First-principles data

formula; symmetry; case; theory; remark; result
Li₅La₅Si₄N₁₂; P4̄b2, no. 117; Al(Si) defect; r²SCAN with HSE06 band edges; further charges may be stable; "ZPL of the conduction-band-to-defect transition (initial charge state 0) 2.80 eV; lattice reorganization energy λ (e⁻ capture, initial q = 0) 0.58 eV; average phonon energy for electron capture in charge state 0 60 meV; lower bound on the HR factor for electron capture at charge 0 9.6; classical energy barrier to non-radiative electron capture by the defect in charge state 0 2.14 eV; luminescence peak if a centre of charge 0 captures an electron radiatively 2.22 eV"
Ca₃AgAu₄; P4/mmm, no. 123; -; r²SCAN; -; "Ca 3d PDOS at E_F (states/eV/Ca atom) 0.37; Ag 4d PDOS at E_F (states/eV/Ag atom) 0.019; Au 5d PDOS at E_F (states/eV/Au atom) 0.037"